DFT results

At the PET-OMat-S (machine-learned potential) level, Rh substituting for Ge (site 1 of 2) in Pt2Ge (space group P31m) (1 in 9) shows a substitution energy of 1.93 eV.

At the DFT (r2SCAN) level, tellurium-site arsenic (next to 3 Hf) in a sheet of SnHf3Se6Te2 (on 1 of 6 sublattice sites) shows a substitution energy of 1.23 eV.

At the MACE-MPA-0 (machine-learned potential) level, indium-site gallium (site 7 of 8) in monoclinic ordered InTe0.375Se0.375S0.25 (space group Pm) (on 1 of 16 sublattice sites) (remark: doubtful: it includes the strain energy of another functional's geometry) shows a substitution energy of 0.00 eV.

According to r²SCAN+rVV10, lead-site gallium in pyrite-type lead dioxide (on 1 of 8 sublattice sites) has a substitution energy of -0.21 eV.

At the MS-B86bl level, selenium-site phosphorus (site 1 of 3) in orthorhombic Cu3SbSe4 (space group Pmn21) (on 1 of 16 sublattice sites) (remark: doubtful: it includes the strain energy of another functional's geometry) shows a substitution energy of 0.55 eV.

According to DFT (PBEsol), tin-site zirconium in tetragonal TiSn2O4 (space group P42/mbc) (on 1 of 8 sublattice sites) (remark: doubtful) has a substitution energy of -1.89 eV.

According to DFT (r2SCAN), Pd substituting for Cu in IrCu2 (space group P-3m1) (1 in 18) has a substitution energy of -0.08 eV.

According to hybrid DFT (HSE06), niobium-site zirconium (site 1 of 3) in trigonal V2Nb3C2N3 (space group P3m1) (on 1 of 12 sublattice sites) has a substitution energy of 0.72 eV.